DFT results

As4Se5 (space group P21/m), at 3 GPa by r2SCAN50 → computed VBM–CBM gap 3.5 eV